First-principles data

RbY(SeO3)Cl2 (P-1), electrons by HSE06 + spin-orbit coupling (remark: The electrons are so heavy that they may hop rather than move in bands, which the calculation assumes) -> S at carrier concentration 1e+18 cm⁻³ and T = 600 K -800 μV/K, S at carrier concentration 1e+19 cm⁻³ and T = 600 K -602 μV/K, S at carrier concentration 1e+20 cm⁻³ and T = 600 K -403 μV/K, S at carrier concentration 1e+21 cm⁻³ and T = 600 K -200 μV/K
CdZrN2 (R-3m) by LDA (remark: without LO-TO splitting) -> highest Γ-point phonon frequency 598 cm⁻¹
CmO2 (Fm-3m) by r²SCAN -> R(450 nm) 9 %, R(550 nm) 16 %, R(633 nm) 17 %, R(650 nm) 17 %
PtInSb (F-43m) by r²SCAN -> average Bader charge of Pt -1.12 e, average Bader charge of In 0.79 e, average Bader charge of Sb 0.33 e
bilayer with PtO2 on top of WSi2N4 by r²SCAN+rVV10 with HSE06 band edges -> conduction band offset Ec(PtO2) − Ec(WSi2N4) -1.828 eV
Pu2SiO5 (C2/c) by r²SCAN+U -> mean atomic volume 15.0 Å3/atom
cubic AlLiK2F6 (Fm-3m) by HSE06 -> calculated minimum direct energy gap 10.22 eV, calculated band-gap energy (incl. SOC) 10.21 eV
ZrGe2/CdS (000-1) Schottky contact by r²SCAN with HSE06 band edges (remark: this method failed a lab check: a barrier's change between two contacts on one III–V crystal; this method failed a lab check: a barrier's change between two nitrides or other such compounds on Si or Ge) -> n-type Schottky barrier 0.34 eV, p-type Schottky barrier 1.82 eV